[r2SCAN+rVV10] La₂SiO₅(100)/Bi₄O₇(010) interface: work of separation = 1.02 J/m², shortest distance across = 2.08 Å, interface dipole = 0.63 eV
[r2SCAN] V₅S₈ (pentavanadium octasulfide) (C2/m): energy of formation = -1.2 eV/atom